Simulation summary

At the HSE06+SOC level, holes in Ba3MoO6 (space group C2/m) shows a highest power factor over relaxation time (with a coefficient of at least 100 microvolt per K, 300 K) of 5.6 ×10¹⁰ W/(m K² s).

At the r²SCAN level, NaCaF3 (space group Pnma) shows an electron mass (along b) of 0.58 m_e, an electron mass (along c) of 0.59 m_e and an electron mass (along a) of 0.59 m_e.

At the r²SCAN level, Hf4NiP (space group P4/mcc) shows a width of hyperbolic range of 0.00 eV and a mean interband ε2 from 800 to 2500 nm of 45.

At the r²SCAN level, NbV5In2(100) (space group P-4m2) shows a surface energy of 1.87 J/m².

According to HSE, the N vacancy in Ba(N3)2 (space group P21/m) (2e site (0.78, 0.25, 0.58)) (remark: From another starting structure this defect rearranged the whole cell, so a lower form exists, its energies are upper limits, and its levels may be wrong) has a transition level above valence band (+1/0) of 3.61 eV, a transition level below conduction band (+1/0) of 1.48 eV, a transition level above valence band (0/-1) of 5.05 eV and a transition level below conduction band (0/-1) of 0.04 eV.

According to r²SCAN, wurtzite AlN (space group P63mc) (+0.5% uniaxial strain along [0001]) has a mean transverse strain of -0.094 %.

According to r²SCAN, Au5Sn6 (space group C2/m) has a states at the Fermi level per eV per atom of its element (Au 5d) of 0.085, a states at the Fermi level per eV per atom of its element (Sn 5s) of 0.072 and a states at the Fermi level per eV per atom of its element (Sn 5p) of 0.52.

At the HSE level, CaIrGe2 (space group R-3m) shows a density of states within about 0.2 eV of the Fermi level of 0.474 states/eV per atom, a mean Fermi velocity of 5.005 10⁵ m/s, a shear modulus (Hill average) of 29.42 GPa, a Young's modulus (Hill average) of 79.43 GPa, an elastic constant C11 of 195.8 GPa and an elastic constant C12 of 112.8 GPa.

At the HSE06+SOC level, the In0.5625Ga0.4375As–In0.9375Ga0.0625P heterointerface grown on InP(001) shows an electron barrier from the first layer into the second of 0.330 eV, a hole barrier from the first layer into the second of 0.434 eV, a calculated first layer's gap of 0.601 eV and a calculated second layer's gap of 1.36 eV.

At the GGA-PBEsol level, ZrNb2W3 (space group P4/mmm) shows a lowest optical phonon at the zone centre (negative if imaginary) of 65.28 cm⁻¹.

At the r²SCAN level, PdPtGe(10-10) (space group P63mc) (thickness t = 3.5 Å) shows a density of states within about 0.2 eV of the Fermi level of 0.355 states/eV per atom.

According to r²SCAN, NbSiO4 (space group I41/amd) has an energy of formation of -2.81 eV per atom.

According to r2SCAN+rVV10, the HgIn(10-14)/ZrSiO4(110) interface has a shortest distance across of 2.28 Å and an interface dipole of -0.12 eV.

At the r²SCAN level, La2Pd2GeP (space group P-6m2) shows a plasma frequency of 3.15 eV, a rms Fermi velocity of 4.02 ×10⁵ m/s, a resistivity times mean free path of 25.9 ×10⁻¹⁶ Ω m², a lowest plasma frequency of 1.15 eV, a highest plasma frequency of 3.77 eV and a resistivity times mean free path along best axis of 19.9 ×10⁻¹⁶ Ω m².

According to r²SCAN, YIr2Sn2 (space group P4/nmm) has a nearest neighbours (Ir–Sn) of 2.55 Å and a nearest neighbours (Y–Sn) of 3.32 Å.

According to r²SCAN, CaCuP2 (space group Fmm2) has a quadrupole coupling size (Cu) of 9.14 MHz and a highest NQR line (Cu) of 4.65 MHz.

At the r²SCAN level, Zr6CoGe2 (space group P-62m) shows an elastic constant (C11) of 199 GPa, an elastic constant (C12) of 71.9 GPa, an elastic constant (C13) of 106 GPa, an elastic constant (C33) of 144 GPa and an elastic constant (C44) of 67.9 GPa.

According to r2SCAN with HSE06 band edges, F on O's site in La2(SeO3)3 (space group Pnma) (site 4c at 0.16 0.25 0.07) has a zero phonon line (electron capture at charge 0) of 2.55 eV, a relaxation energy (electron capture at charge 0) of 1.03 eV, a mean phonon energy (electron capture at charge 0) of 62 meV, a lower bound on the Huang Rhys factor (electron capture at charge 0) of 16.6, a classical barrier to nonradiative capture (electron capture at charge 0) of 0.56 eV and an emission peak if radiative (electron capture at charge 0) of 1.52 eV.

According to PBEsol+SOC, Ru4Si3Ge (space group R3) (remark: doubtful: it includes the strain energy of another functional's geometry) has an energy of formation of -0.59 eV per atom.

At the GW (G0W0 from r2SCAN) level, ZnVO3 (space group Cmcm) shows a calculated band gap of 3.07 eV.

According to r²SCAN, Sr2CaPd4Zn3 (space group P-4m2) has a reflectance (450 nm) of 46 %, a reflectance (550 nm) of 59 %, a reflectance (633 nm) of 64 % and a reflectance (650 nm) of 65 %.

At the HISS level, Zn4SSe2Te (space group Pmm2) (remark: doubtful) shows a hole mass (harmonic mean over directions) of 0.336 m_e.

According to r²SCAN, a randomly mixed alloy of YMgZn0.238Al0.762 (space group P-62m) has an energy of formation of -0.35 eV per atom.

According to r2SCAN+rVV10, CsNaAsCl6 (space group P312) has a band centre from the valence band top (filled shells, Cl 3p) of -2.13 eV.